r2SCAN run on tetragonal ruthenium gallium boride Ru2GaB2 in I4/mmm, tetragonal finished: 4d-projected electron count per Ru site in the occupied bands = 7.3, centre of gravity of the occupied Ru 4d states with respect to the Fermi energy = -2.68 eV, 4s-projected electron count per Ga site in the occupied bands = 1.0, centre of gravity of the occupied Ga 4s states with respect to the Fermi energy = -7.18 eV, 4p-projected electron count per Ga site in the occupied bands = 2.1, centre of gravity of the occupied Ga 4p states with respect to the Fermi energy = -3.64 eV
r2SCAN run on Ba in Im-3m finished: 5p-projected electron count per Ba site in the occupied bands = 6.0, centre of gravity of the occupied Ba 5p states with respect to the Fermi energy = -14.67 eV